DFT results

| compound | space group | observed | method | result |
|---|---|---|---|---|
| hexagonal perovskite WCr₂Ba₃O₉ | - | - | r2SCAN+U shifted to the HSE06 gap | refractive index n (λ → ∞) 2.21; ε_inf 4.88; real refractive index (589 nm) 2.29; Δn (long-wavelength limit) 0.043; double refraction for 589 nm light 0.056; reciprocal dispersive power 18 |
| kröhnkite-type Na₂Fe(SO₄)₂·2H₂O | - | - | r2SCAN+U shifted to the HSE06 gap | refractive index n (λ → ∞) 1.59; ε_inf 2.54; real refractive index (589 nm) 1.61; Δn (long-wavelength limit) 0.029; double refraction for 589 nm light 0.029; reciprocal dispersive power 69 |
| trigonal Fr₂GeF₆ | P-3m1 | - | r2SCAN shifted to the HSE06 gap with spin–orbit coupling | refractive index n (λ → ∞) 1.52; ε_inf 2.31; real refractive index (589 nm) 1.53; Δn (long-wavelength limit) 0.007; double refraction for 589 nm light 0.007; reciprocal dispersive power 87 |
| Y3AgSnS7 | P63 | - | r2SCAN shifted to the HSE06 gap | refractive index n (λ → ∞) 2.62; ε_inf 6.87; real refractive index (589 nm) 2.80; Δn (long-wavelength limit) 0.064; double refraction for 589 nm light 0.077; energy at which direct absorption first reaches 1 per micrometre 2.77 eV |
| Ba2(H2PO3)2(C2O4) | C2/c | - | r2SCAN+rVV10 shifted to the HSE06 gap | refractive index n (λ → ∞) 1.65; ε_inf 2.72; real refractive index (589 nm) 1.66; Δn (long-wavelength limit) 0.099; double refraction for 589 nm light 0.106; reciprocal dispersive power 63 |
| triclinic C₁₅H₁₅N₃O₅S | P-1 | - | r2SCAN+rVV10 shifted to the HSE06 gap | refractive index n (λ → ∞) 1.76; ε_inf 3.10; real refractive index (589 nm) 1.80; Δn (long-wavelength limit) 0.281; double refraction for 589 nm light 0.317; reciprocal dispersive power 24 |
| LiAlPo2 | I-42d | - | r2SCAN shifted to the HSE06 gap with spin–orbit coupling | refractive index n (λ → ∞) 2.76; ε_inf 7.60; real refractive index (589 nm) 3.25; Δn (long-wavelength limit) 0.044; double refraction for 589 nm light 0.090; energy at which direct absorption first reaches 1 per micrometre 1.43 eV |
| monoclinic Bi₂PmCs₃Te₆ | C2/m | - | r2SCAN+rVV10 shifted to the HSE06 gap | refractive index n (λ → ∞) 2.95; ε_inf 8.73; real refractive index (589 nm) 3.65; Δn (long-wavelength limit) 0.279; double refraction for 589 nm light 0.686; energy at which direct absorption first reaches 1 per micrometre 2.46 eV |
| InPTe4 | P-42c | - | r2SCAN+rVV10 shifted to the HSE06 gap | refractive index n (λ → ∞) 3.05; ε_inf 9.30; real refractive index (589 nm) 3.92; Δn (long-wavelength limit) 0.120; double refraction for 589 nm light 0.075; energy at which direct absorption first reaches 1 per micrometre 1.69 eV |
| monoclinic MgKBr₂Cl | P2₁/m | - | r2SCAN+rVV10 shifted to the HSE06 gap | refractive index n (λ → ∞) 1.72; ε_inf 2.96; real refractive index (589 nm) 1.75; Δn (long-wavelength limit) 0.022; double refraction for 589 nm light 0.025; reciprocal dispersive power 40 |
| tetragonal CdCsP | P4/nmm | - | r2SCAN+rVV10 shifted to the HSE06 gap | refractive index n (λ → ∞) 2.79; ε_inf 7.81; real refractive index (589 nm) 3.23; Δn (long-wavelength limit) 0.204; double refraction for 589 nm light 0.349; energy at which direct absorption first reaches 1 per micrometre 1.77 eV |
| Cs5NaBr6 | C2/m | - | r2SCAN+rVV10 shifted to the HSE06 gap | refractive index n (λ → ∞) 1.64; ε_inf 2.68; real refractive index (589 nm) 1.66; Δn (long-wavelength limit) 0.001; double refraction for 589 nm light 0.001; reciprocal dispersive power 37 |
| CsCeHgTe3 | Cmcm | - | r2SCAN+rVV10 shifted to the HSE06 gap | refractive index n (λ → ∞) 2.51; ε_inf 6.31; real refractive index (589 nm) 2.75; Δn (long-wavelength limit) 0.180; double refraction for 589 nm light 0.262; energy at which direct absorption first reaches 1 per micrometre 2.58 eV |
| triclinic MnNa₄SbO₆ | P1 | - | r2SCAN+U shifted to the HSE06 gap | refractive index n (λ → ∞) 1.82; ε_inf 3.30; real refractive index (589 nm) 1.86; Δn (long-wavelength limit) 0.161; double refraction for 589 nm light 0.187; reciprocal dispersive power 20 |
| tetragonal BeSb₂O₆ | P4₂/mnm | - | r2SCAN shifted to the HSE06 gap | refractive index n (λ → ∞) 1.94; ε_inf 3.78; real refractive index (589 nm) 1.98; Δn (long-wavelength limit) 0.086; double refraction for 589 nm light 0.085; reciprocal dispersive power 41 |
| monoclinic PtAg₂Cl₂F₄ | C2/m | - | r2SCAN shifted to the HSE06 gap | refractive index n (λ → ∞) 2.06; ε_inf 4.24; real refractive index (589 nm) 2.16; Δn (long-wavelength limit) 0.154; double refraction for 589 nm light 0.187; energy at which direct absorption first reaches 1 per micrometre 2.96 eV |
| tetragonal Ca₂SrPN | P4/mmm | - | r2SCAN shifted to the HSE06 gap | refractive index n (λ → ∞) 2.64; ε_inf 6.97; real refractive index (589 nm) 2.95; Δn (long-wavelength limit) 0.141; double refraction for 589 nm light 0.069; energy at which direct absorption first reaches 1 per micrometre 1.27 eV |
| trigonal TcMgF₆ | P-31c | - | r2SCAN shifted to the HSE06 gap | refractive index n (λ → ∞) 1.56; ε_inf 2.44; real refractive index (589 nm) 1.58; Δn (long-wavelength limit) 0.011; double refraction for 589 nm light 0.013; reciprocal dispersive power 54 |
| tetragonal CaCs₂At₂Cl₂ | I4/mmm | - | r2SCAN shifted to the HSE06 gap with spin–orbit coupling | refractive index n (λ → ∞) 1.85; ε_inf 3.41; real refractive index (589 nm) 1.90; Δn (long-wavelength limit) 0.049; double refraction for 589 nm light 0.061; reciprocal dispersive power 20 |
| tetragonal AlBiO₃ | P4mm | - | r2SCAN shifted to the HSE06 gap with spin–orbit coupling | refractive index n (λ → ∞) 2.32; ε_inf 5.38; real refractive index (589 nm) 2.43; Δn (long-wavelength limit) 0.216; double refraction for 589 nm light 0.275; reciprocal dispersive power 15 |
| triclinic Bi₂Ba₄O₉ | P-1 | - | r2SCAN shifted to the HSE06 gap | refractive index n (λ → ∞) 2.10; ε_inf 4.42; real refractive index (589 nm) 2.23; Δn (long-wavelength limit) 0.036; double refraction for 589 nm light 0.048; energy at which direct absorption first reaches 1 per micrometre 2.65 eV |
| orthorhombic Al₂CO (aluminum monoxycarbide) | Pna2₁ | Al2CO (hexagonal, P63mc): refractive index = 2.16 (at 589 nm, along c) | r2SCAN shifted to the HSE06 gap | refractive index n (λ → ∞) 2.17; ε_inf 4.71; real refractive index (589 nm) 2.24; Δn (long-wavelength limit) 0.047; double refraction for 589 nm light 0.054; reciprocal dispersive power 25 |
| monoclinic NaHSeO₄ (sodium hydrogen selenate) | P2₁/c | - | r2SCAN shifted to the HSE06 gap | refractive index n (λ → ∞) 1.60; ε_inf 2.57; real refractive index (589 nm) 1.62; Δn (long-wavelength limit) 0.024; double refraction for 589 nm light 0.024; reciprocal dispersive power 54 |
| rhombohedral Ba₃InCmS₆ | R-3c | - | r2SCAN+rVV10 shifted to the HSE06 gap | refractive index n (λ → ∞) 2.35; ε_inf 5.52; real refractive index (589 nm) 2.47; Δn (long-wavelength limit) 0.085; double refraction for 589 nm light 0.108; reciprocal dispersive power 15 |
| monoclinic TmHoRb₂Se₄ | P2/m | - | r2SCAN+rVV10 shifted to the HSE06 gap | refractive index n (λ → ∞) 2.27; ε_inf 5.14; real refractive index (589 nm) 2.41; Δn (long-wavelength limit) 0.100; double refraction for 589 nm light 0.138; energy at which direct absorption first reaches 1 per micrometre 3.55 eV |
| Ba2MnPaS5 | Cmc21 | - | r2SCAN+rVV10 shifted to the HSE06 gap | refractive index n (λ → ∞) 2.28; ε_inf 5.19; real refractive index (589 nm) 2.38; Δn (long-wavelength limit) 0.099; double refraction for 589 nm light 0.152; energy at which direct absorption first reaches 1 per micrometre 1.98 eV |
| monoclinic ZrMgNa₂S₄ | P2/m | - | r2SCAN shifted to the HSE06 gap | refractive index n (λ → ∞) 2.38; ε_inf 5.68; real refractive index (589 nm) 2.65; Δn (long-wavelength limit) 0.201; double refraction for 589 nm light 0.445; energy at which direct absorption first reaches 1 per micrometre 2.09 eV |
| monoclinic CuAsP | P2₁/c | - | r2SCAN shifted to the HSE06 gap | refractive index n (λ → ∞) 3.78; ε_inf 14.3; real refractive index (589 nm) 4.69; Δn (long-wavelength limit) 0.218; double refraction for 589 nm light 0.629; energy at which direct absorption first reaches 1 per micrometre 1.52 eV |
| monoclinic TaKS₅ | P2₁/c | - | r2SCAN shifted to the HSE06 gap | refractive index n (λ → ∞) 2.48; ε_inf 6.13; real refractive index (589 nm) 2.73; Δn (long-wavelength limit) 0.233; double refraction for 589 nm light 0.404; energy at which direct absorption first reaches 1 per micrometre 2.50 eV |
| monoclinic C₁₀H₂₀Cl₂N₄Pd | P2₁/c | - | r2SCAN+rVV10 shifted to the HSE06 gap | refractive index n (λ → ∞) 1.73; ε_inf 2.99; real refractive index (589 nm) 1.76; Δn (long-wavelength limit) 0.176; double refraction for 589 nm light 0.197; reciprocal dispersive power 32 |
| monoclinic PuAcLi₂Se₄ | P2/m | - | r2SCAN+rVV10 shifted to the HSE06 gap | refractive index n (λ → ∞) 2.36; ε_inf 5.56; real refractive index (589 nm) 2.50; Δn (long-wavelength limit) 0.146; double refraction for 589 nm light 0.224; energy at which direct absorption first reaches 1 per micrometre 2.58 eV |
| triclinic C₇H₁₀NO₅P | P-1 | - | r2SCAN+rVV10 shifted to the HSE06 gap | refractive index n (λ → ∞) 1.73; ε_inf 3.00; real refractive index (589 nm) 1.77; Δn (long-wavelength limit) 0.319; double refraction for 589 nm light 0.358; reciprocal dispersive power 26 |